monoclinic BiZnSr₂P (P2₁/m), for T = 300 K; r2SCAN+rVV10; frequency below which heat is carried in 100 nm grains (50%) 42 cm-1; frequency below which heat is carried in 100 nm grains (90%) 110 cm-1
orthorhombic Mg₃TiO₈B₂ (Pmc2₁); r2SCAN; hole mass (along b) 8.2 m_e; hole mass (along a) 12 m_e; hole mass (along c) 16 m_e
triclinic FeNaCl₁₄ (P1); r2SCAN+rVV10; distance to the next valence band of its spin 0.03 eV
tetragonal AlNi₂Zr₂Sb (I4̄2d); r2SCAN; field gradient Vzz (Zr) -3.12 ×10²¹ V/m²; field gradient's asymmetry (Zr) 0.90; quadrupole coupling size (Zr) 13.3 MHz; highest NQR line (Zr) 3.57 MHz; field gradient Vzz (Ni) -3.71 ×10²¹ V/m²; field gradient's asymmetry (Ni) 0.94
monoclinic Sn₂Ni₂Ca (C2/m); r2SCAN; plasma frequency 4.51 eV; rms Fermi velocity 5.28 ×10⁵ m/s; resistivity times mean free path 13.4 ×10⁻¹⁶ Ω m²; lowest plasma frequency 3.93 eV; highest plasma frequency 5.10 eV; resistivity times mean free path along best axis 10.2 ×10⁻¹⁶ Ω m²
orthorhombic La₂Ge₅ (Cmmm); r2SCAN; nearest neighbours (Ge–Ge) 2.53 Å; nearest neighbours (La–Ge) 3.14 Å
NbTa5C6 (P-3m1); r2SCAN; volume 11.1 Å³/atom
triclinic SnCdGeAsP (P1); r2SCAN + SOC (remark: The undoped crystal's own electrons and holes change the coefficient by 10 μV/K or more up to 10²⁰ per cm³ at 300 K, up to 10²⁰ at 600 K and up to 10²⁰ at 900 K, and the second set's often at heavier doping and lower temperature too. Those values, of which some even have their sign reversed, hang on the overlap, and on giving electrons and holes the same relaxation time. r2SCAN can close a real gap. HSE06 gives these bands a gap of 0.04 eV); undoped conductivity over relaxation time (third, 300 K) 4.4 ×10¹⁸ per Ω m s; undoped conductivity over relaxation time (third, 600 K) 6.6 ×10¹⁸ per Ω m s; undoped conductivity over relaxation time (third, 900 K) 10 ×10¹⁸ per Ω m s
orthorhombic Pd₂Nb₅Hf (Immm); WC; density of states within about 0.2 eV of the Fermi level 1.053 states/eV per atom
orthorhombic Ga₂Ir (Cmcm); r2SCAN; mean interband ε2 from 800 to 2500 nm 12
rhombohedral CdMgS₂ (R3m); HSE06; calculated least direct gap 2.95 eV; calculated band gap with spin-orbit coupling 2.94 eV
tetragonal Ru₂TmGe₂ (I4/mmm); r2SCAN; density 9.90 g/cm³; energy above competing phases -45 meV/atom; states at Fermi level 0.43 per eV per atom
tetragonal Au₃Ni (I4/mmm); r2SCAN; states at the Fermi level per eV per atom of its element (Ni 3d) 1.38; states at the Fermi level per eV per atom of its element (Au 5d) 0.13
tetragonal NbSmNaKO₅ (P4/nmm); HSE06; electronic permittivity 3.20; refractive index 1.79; birefringence 0.047; reflectance below the gap 0.080; electronic polarisability 13.4 Å³ per formula unit
V₂NiSe₄ homobilayer; r2SCAN+rVV10 (remark: this method failed a lab check: work of separation); work of separation 0.371 J/m²
Zr6MnSi2 (P-62m); r2SCAN; elastic constant (C11) 191 GPa; elastic constant (C12) 73.1 GPa; elastic constant (C13) 86.8 GPa; elastic constant (C33) 132 GPa; elastic constant (C44) 71.9 GPa
barium bromapatite (Ba₅(PO₄)₃Br); r2SCAN; mean phonon frequency (Ba) 100 cm-1; mean phonon frequency (P) 628 cm-1; mean phonon frequency (O) 461 cm-1; mean phonon frequency (Br) 111 cm-1
trigonal PuLi₂I₆ (P3̄1m); r2SCAN+rVV10; cohesive energy 2.98 eV/atom; density 5.27 g/cm³; formation energy with spin-orbit coupling -1.236 eV/atom
tetragonal ScY₄Se₄ (I4/m), La incorporated on the Y sublattice, on 1 of 16 sublattice sites; vdW-DF3-opt1 (remark: doubtful: it includes the strain energy of another functional's geometry); substitution energy -0.05 eV
monoclinic TiGeSi (C2/c); r2SCAN; plasma energy 5.2 eV; root mean square Fermi speed 0.65 ×10⁶ m/s; coupling weighted logarithmic mean phonon energy 25 meV; coupling weighted root mean square phonon energy 29 meV; lambda times mean square phonon energy 260 meV²; phonon energy below which half of lambda lies 27 meV
MgCd2Se2S (Cmc21); r2SCAN+rVV10; hole mass in the lightest direction 1.08 mₑ; hole mass in the heaviest direction 1.82 mₑ; distance from the holes' edge to the other spin's 0.00 eV; holes' distance to the next band at their edge 0.02 eV
Ca5Al2Si3O14 (C2/c); r2SCAN; elastic constant (C44) 86.3 GPa; elastic constant (C55) 85.6 GPa; elastic constant (C66) 107 GPa; elastic constant (C15) 16.9 GPa; elastic constant (C25) -19.8 GPa; elastic constant (C35) 1.1 GPa
V3Si on Cd2SeTe(001); r2SCAN with HSE06 band edges (remark: this method failed a lab check: a barrier's change between two contacts on one III–V crystal; this method failed a lab check: a barrier's change between two nitrides or other such compounds on Si or Ge); electron barrier -0.14 eV; hole barrier 1.24 eV
hexagonal RuZrSi(0001) surface (P6̄2m), terminated by Zr₃Si over Ru₃Si₂; r2SCAN; work function 3.87 eV